Simulation summary

At the r2SCANh level, RbTiO(PO4) in Pna21 shows a volume of the conventional unit cell of 886.4 Å³ and a number of atoms in the cell of 64.